HSE06 hybrid DFT predicts that Ruddlesden-Popper Sr3Hf2O7 (Cmc21) has a net moment per formula unit of 0.00 μB.

r2SCAN+rVV10 predicts that Ca3Al2O6 (R3) has a net moment per formula unit of 0.00 μB.

r2SCAN+rVV10 predicts that FeHfI6 (P-31c) (remark: the magnetic order is undecided) has a net moment per formula unit of 0.00 μB.

HSE06 hybrid DFT gives ZnAsP (I212121) a net moment per formula unit of 0.00 μB.

DFT (PBE) predicts that Cs3Tl3Bi2 (Cmcm) has a net moment per formula unit of 0.00 μB.

r2SCAN meta-GGA gives MnCo5Pt6 (P2/m) a net moment per formula unit of 16.58 μB.

r2SCAN+rVV10 gives MnTi2S6 (C2/m) a net moment per formula unit of 0.00 μB.

HSEsol predicts that Ba12Zn12ZrTiS28 (I4/m) has a net moment per formula unit of 0.00 μB.

r2SCAN+U predicts that Sr2Cu3O4I2 (I4/mmm) has a net moment per formula unit of 1.00 μB.

HSE06+D3 gives Li2CdSiSe4 (I-42m) a net moment per formula unit of 0.00 μB.

DFT-LDA gives Sr2CuP2O8 (C2/m) a net moment per formula unit of 0.30 μB.

r2SCAN meta-GGA predicts that LaNiSb (P63/mmc) has a net moment per formula unit of 0.00 μB.

r2SCAN meta-GGA predicts that tetragonal Pt2Si has a net moment per formula unit of 0.00 μB.

r2SCAN meta-GGA gives SrAl2As2O7 (R32) a net moment per formula unit of 0.00 μB.

r2SCAN meta-GGA gives SrRh2O6 (P-31m) a net moment per formula unit of 0.00 μB.

r2SCAN meta-GGA predicts that SrGeO3 (P-1) has a net moment per formula unit of 0.00 μB.

r2SCAN meta-GGA predicts that HfZr5Ni3 (Fmmm) has a net moment per formula unit of 0.00 μB.

r2SCAN meta-GGA predicts that SrMg4Tl2 (P42/mnm) has a net moment per formula unit of 0.00 μB.

r2SCAN meta-GGA predicts that Ca3FeN3 (P63/m) has a net moment per formula unit of 0.00 μB.

r2SCAN+U gives Cu2NiSiO5 (C2/m) a net moment per formula unit of 0.00 μB.

r2SCAN meta-GGA gives Cd5Se4S (I-4) a net moment per formula unit of 0.00 μB.

r2SCAN+rVV10 predicts that WSe6ICl6 (P-1) (remark: the magnetic order is undecided) has a net moment per formula unit of 0.00 μB.

r2SCAN+U gives BaCo4SnO7 (F-43m) a net moment per formula unit of 0.00 μB.

revTPSS predicts that Sr4Sb2O (I-42d) has a net moment per formula unit of 0.00 μB.